triclinic C32H32N6O2 (P-1) was studied in r²SCAN+rVV10, where its ΔE_hull equals 197 meV atom⁻¹, its atomisation energy per atom equals 5.00 eV atom⁻¹ and its D_calc equals 1.34 g cm⁻³.